Task: estimate the r²SCAN result for AgBiTe2 [I-42d].
Answer: hole effective mass mh* harmonically averaged over directions 0.762 m_0

Q: What does TASK give for Al₂SSeTe [Cc, No. 9]?
A: The hole effective mass mh* harmonically averaged over directions is 0.734 m_0.

Q: What does PBEsol give for ordered Hg₀.₅Zn₀.₂₅Cd₀.₂₅S [Pm, No. 6] (2 + 2 superlattice) (remark: doubtful: the gap is so narrow that the bands may be inverted)?
A: The hole effective mass mh* harmonically averaged over directions is 0.125 m_0.

Q: What does r²SCAN give for BiLaO₆Sn₂ [R-3, No. 148] (+0.5% uniaxial strain along [11-20]) (remark: doubtful)?
A: The hole effective mass mh* harmonically averaged over directions is 1.587 m_0.

Task: estimate the LAK result for hafnium germanate (HfGeO₄) [Cm, No. 8] (remark: doubtful).
Answer: hole effective mass mh* harmonically averaged over directions 7.386 m_0

Q: What does r²SCAN+D3(BJ) give for Cl₆InSc [C2, No. 5] (remark: doubtful)?
A: The hole effective mass mh* harmonically averaged over directions is 1.946 m_0.

Q: What does r²SCAN+D3(BJ) give for ordered Cd₀.₂Zn₀.₈Se₀.₄Te₀.₆ [R3m, No. 160]?
A: The hole effective mass mh* harmonically averaged over directions is 0.245 m_0.

Task: estimate the TASK result for CCuNSe [P6₃mc, No. 186].
Answer: hole effective mass mh* harmonically averaged over directions 0.646 m_0

Q: What does PBEsol give for ordered Hf₀.₅Zr₀.₅O₂ [P2₁, No. 4] (4 + 4 superlattice) (remark: doubtful)?
A: The hole effective mass mh* harmonically averaged over directions is 3.121 m_0.

Task: estimate the LDA result for Ga₂O₆Pb₃ [I4/mmm, No. 139] (remark: doubtful).
Answer: hole effective mass mh* harmonically averaged over directions 0.915 m_0

Q: What does r²SCAN give for CdPb₂Se₄Sn [R-3m, No. 166]?
A: The hole effective mass mh* harmonically averaged over directions is 0.261 m_0, the arithmetic mean of the Voigt and Reuss shear moduli is 23.83 GPa, the Young's modulus E in the Hill approximation is 62.62 GPa, the second-order elastic constant C11 is 84.57 GPa and the second-order elastic constant C12 is 41.42 GPa.

Task: estimate the PBEsol result for AuO₂Rh [R-3m, No. 166] (+5.4% shear strain between [1-100] and [0001]) (remark: doubtful: two programs disagree under PBEsol).
Answer: hole effective mass mh* harmonically averaged over directions 2.135 m_0 and median photon energy hν for optical transitions 2.651 eV

Task: estimate the r²SCAN result for ordered Ga₀.₇₅Al₀.₂₅Sb₀.₅As₀.₅ [Pmm2, No. 25].
Answer: hole effective mass mh* harmonically averaged over directions 0.107 m_0

Task: estimate the r²SCAN result for O₆PbSr₂Ti [R-3, No. 148] (remark: doubtful).
Answer: hole effective mass mh* harmonically averaged over directions 1.832 m_0

Q: What does r²SCAN give for ordered ZnIn₀.₅Al₁.₅O₄ [R-3m, No. 166]?
A: The hole effective mass mh* harmonically averaged over directions is 1.772 m_0.

Q: What does SCAN give for ScZrTaO6 [P42nm]?
A: The hole effective mass mh* harmonically averaged over directions is 2.032 m_0.

Q: What does LDA give for S₂TeY₂ [P-3m1, No. 164]?
A: The hole effective mass mh* harmonically averaged over directions is 0.342 m_0.

Q: What does BEEF-vdW give for ordered PbSbO₂Br₀.₅Cl₀.₅ [Amm2, No. 38]?
A: The hole effective mass mh* harmonically averaged over directions is 2.368 m_0, the arithmetic mean of the Voigt and Reuss shear moduli is 21.60 GPa, the Young's modulus E in the Hill approximation is 55.59 GPa, the ω_max(Γ) of the simulation cell is 538.9 cm^-1, the PbSbO₂Br–PbSbO₂Cl mixing energy (Cmcm endmembers as reference) is 2.565 meV/atom and the Poisson's ratio νH in the Hill approximation is 0.287.

Q: What does PBEsol give for AgBiCl₆Tl₂ [Fm-3m, No. 225]?
A: The hole effective mass mh* harmonically averaged over directions is 0.385 m_0.

Task: estimate the TM result for As2SnSe5 [P1].
Answer: hole effective mass mh* harmonically averaged over directions 1.051 m_0

Task: estimate the vdW-DF2 result for ZnInPS [R3m].
Answer: hole effective mass mh* harmonically averaged over directions 0.186 m_0

Q: What does r²SCAN+D3(BJ) give for ordered In₀.₅Ga₀.₅Se [P3m1, No. 156]?
A: The hole effective mass mh* harmonically averaged over directions is 0.248 m_0, the arithmetic mean of the Voigt and Reuss shear moduli is 16.78 GPa, the Young's modulus E in the Hill approximation is 42.14 GPa, the second-order elastic constant C11 is 82.61 GPa and the second-order elastic constant C12 is 25.55 GPa.

Q: What does LMBJ give for O₃SnZr [Amm2, No. 38] (+1% biaxial strain in the (010) plane, other dimensions held)?
A: The hole effective mass mh* harmonically averaged over directions is 0.713 m_0.

Task: estimate the r²SCAN+D3(BJ) result for CdMg₂O₆Sn₃ [Cm, No. 8].
Answer: hole effective mass mh* harmonically averaged over directions 0.824 m_0

Q: What does MS1 give for ordered Cs₀.₂₅Rb₀.₅K₀.₂₅H [P4/mmm, No. 123]?
A: The hole effective mass mh* harmonically averaged over directions is 0.922 m_0.

Task: estimate the TASK result for Al3SbO7 [R3m] (on the lattice of Al3PO7).
Answer: hole effective mass mh* harmonically averaged over directions 2.164 m_0

Task: estimate the r²SCAN+D3(BJ) result for C6H9N3S2 [P21] (remark: doubtful).
Answer: hole effective mass mh* harmonically averaged over directions 7.995 m_0

Q: What does WC give for lead orthosilicate (Pb₂SiO₄) [I4/mmm, No. 139]?
A: The hole effective mass mh* harmonically averaged over directions is 0.850 m_0.

Task: estimate the r²SCAN result for Ca₂CdPSb [Cmc2₁, No. 36] (+0.5% uniaxial strain along [100]).
Answer: hole effective mass mh* harmonically averaged over directions 0.488 m_0, strain energy per atom 0.159 meV/atom and tension-positive uniaxial stress 0.428 GPa

Q: What does LDA give for BeHgMgS₃ [Imm2, No. 44]?
A: The hole effective mass mh* harmonically averaged over directions is 0.443 m_0.

Q: What does r²SCAN+rVV10 give for C8H7BrO2Ru [P-1] (remark: doubtful)?
A: The hole effective mass mh* harmonically averaged over directions is 6.799 m_0.

Q: What does mBJ give for elpasolite (dipotassium sodium hexafluoroaluminate) (remark: doubtful)?
A: The hole effective mass mh* harmonically averaged over directions is 5.438 m_0.